- B4MgSc (No. 71): DFT (PBE) conventional cell volume 118.5 Å³, number of formula units Z 2
- diamond cubic Si: DFT (r2SCAN) conventional cell volume (8 atoms) 161.0 Å³
- BGaP2 (No. 156): DFT (r2SCAN) cell volume V 126.2 Å³, number of formula units Z 2, volume per atom 15.77 Å³
- ordered In0.25Al0.75Sb (No. 38): PET-MAD-S 1.6 (machine-learned potential) unit-cell volume 492.9 Å³, number of atoms in the cell 16